DFT results

formula	space group	system	functional	remark	result
NbSbO4	Pna21	Nb on Sb's site	r2SCAN with HSE06 band edges	further charges may be stable	E(+1/+2) - E_VBM 2.62 eV; E_CBM - E(+1/+2) 1.11 eV; E(0/+1) - E_VBM 2.63 eV; E_CBM - E(0/+1) 1.10 eV
monoclinic Ga2O3	-	Au substitutional on Ga, 4i position, fractional coordinates 0.34, 0, 0.19	DFT-HSE06	-	E(-2/-1) - E_VBM 3.62 eV; E_CBM - E(-2/-1) 0.59 eV
chalcopyrite ZnSnP2	-	interstitial H	DD-RSH-CAM	-	E(-1/+1) - E_VBM 1.19 eV; E_CBM - E(-1/+1) 0.56 eV
InGa2Sb3	Cc	O substitutional on Sb, on the 4a site, fractional coordinates 0.37, 0.41, 0.11	DFT-HSE06	-	E(-1/+1) - E_VBM 0.36 eV; E_CBM - E(-1/+1) 0.28 eV
MgZn3O4	Pmn21	Tm substitutional on Zn, site 4b, x/a = 0.25, y/b = 0.33, z/c = 0.5	r2SCAN with HSE06 band edges	4f levels left out	E(0/+1) - E_VBM 3.15 eV; E_CBM - E(0/+1) 0.06 eV
K2TeO3	P-3	antisite Te on the K sublattice, site 1b, x/a = 0, y/b = 0, z/c = 0.5	r2SCAN with HSE06 band edges	-	E(-3/-2) - E_VBM 4.17 eV; E_CBM - E(-3/-2) 0.59 eV
amorphous Si2N2O	-	Eu substitutional on Si, averaged over sites	DFT-r2SCAN	the same calculation in HSE06 failed its lab check in oxides; a learned potential made the glass	E(-1/0) - E_VBM 0.74 eV; E(-2/-1) - E_VBM 2.83 eV
Sr2MgTeO6	C2/m	Te vacancy	DFT-HSE06	-	E(+2/+3) - E_VBM 0.76 eV; E_CBM - E(+2/+3) 3.82 eV; E(-6/-2) - E_VBM 3.24 eV; E_CBM - E(-6/-2) 1.34 eV
Mg2SeS	P3m1	Al substitutional on Mg, Wyckoff position 1b at (1/3, 2/3, 0.48)	DFT-HSE06	further charges may be stable	E(0/+1) - E_VBM 3.77 eV; E_CBM - E(0/+1) 0.08 eV
Bi3InSn2Se8	C2/m	Zr substitutional on In	DFT-HSE06	-	E(0/+1) - E_VBM 0.65 eV; E_CBM - E(0/+1) 0.00 eV
beta-Si3N4	-	pair made of a Mg substitutional on Si and a Mg substitutional on Si	PBE0	Mg_Si–Mg_Si(-4) may not be converged	E(-4/-3) - E_VBM 3.55 eV
Ba2P2S6	P21/c	vacancy on the S sublattice, Wyck. 4e, frac. coords [0.31, 0.53, 0.25]	DFT-HSE06	-	E(+1/+2) - E_VBM 0.33 eV; E_CBM - E(+1/+2) 3.96 eV; E(0/+1) - E_VBM 0.78 eV; E_CBM - E(0/+1) 3.52 eV